| Crystal | Method | Remark | Result |
|---|---|---|---|
| a-Al<sub>2</sub>Ba<sub>2</sub>O<sub>5</sub>/GaN | r²SCAN with hybrid band edges | a learned potential made the glass | valence band discontinuity (barrier for holes) 0.697 eV |
| amorphous Al0.6B0.4O1.09N0.27 on 4H-SiC | r²SCAN with hybrid band edges | a learned potential made the glass | valence band discontinuity (barrier for holes) 2.223 eV |
| interface between crystalline Hf<sub>3</sub>MoC<sub>4</sub> and a-HfO<sub>2</sub>, interfacial oxygen 7 nm⁻² | r²SCAN with HSE06 band edges | a learned potential made the glass; doubtful | p-type Schottky barrier height 4.09 eV |
| a-Nb<sub>0.6</sub>Be<sub>0.4</sub>O<sub>1.63</sub>N<sub>0.18</sub>/GaN | r²SCAN with hybrid band edges | a learned potential made the glass | valence band discontinuity (barrier for holes) 0.782 eV |
| a-Mg<sub>0.7</sub>La<sub>0.3</sub>O<sub>1.15</sub>/4H-SiC | r²SCAN with hybrid band edges | a learned potential made the glass | valence band discontinuity (barrier for holes) 2.46 eV |
| amorphous Ga0.7In0.3O1.09N0.27 on GaN | r²SCAN with hybrid band edges | a learned potential made the glass | valence band discontinuity (barrier for holes) 0.243 eV |
| amorphous Hf0.6Ge0.4O2 on 4H-SiC | r²SCAN with hybrid band edges | a learned potential made the glass | valence band discontinuity (barrier for holes) 2.455 eV |
| interface between SbTl and a-HfO<sub>2</sub> | r²SCAN with HSE06 band edges | a learned potential made the glass; doubtful | p-type Schottky barrier height 3.605 eV |
| crystalline Ta3Ni on amorphous ZrO2 with 4.5 O/nm² between them | r²SCAN with HSE06 band edges | a learned potential made the glass; doubtful | p-type Schottky barrier height 3.995 eV |
| a-Y<sub>0.6</sub>Be<sub>0.4</sub>O<sub>1.3</sub>/GaN | r²SCAN with hybrid band edges | a learned potential made the glass | valence band discontinuity (barrier for holes) 1.427 eV |
| Ag(110) (Fm-3m) contact on InSb(110) (F-43m), fit 2 | r²SCAN+rVV10 with HSE06 band edges | this method failed a lab check: a barrier's change between two metals on one substrate | p-type Schottky barrier height 0.187 eV |
| a-GeMgO<sub>3</sub>/4H-SiC | r²SCAN with hybrid band edges | a learned potential made the glass | valence band discontinuity (barrier for holes) 2.946 eV |
| interface between largely disordered La<sub>3</sub>Hf and a-ZrO<sub>2</sub>, interfacial oxygen 2 nm⁻² | r²SCAN with HSE06 band edges | a learned potential made the glass; doubtful | p-type Schottky barrier height 4.364 eV |
| interface between V<sub>3</sub>Pd and a-HfO<sub>2</sub> | r²SCAN with HSE06 band edges | a learned potential made the glass; doubtful | p-type Schottky barrier height 3.954 eV |
| interface between crystalline Lu and a-ZrO<sub>2</sub> | r²SCAN with HSE06 band edges | a learned potential made the glass; doubtful | p-type Schottky barrier height 4.395 eV |
| a-P<sub>2</sub>Ti<sub>2</sub>O<sub>9</sub>/GaN | r²SCAN with hybrid band edges | a learned potential made the glass | valence band discontinuity (barrier for holes) 1.434 eV |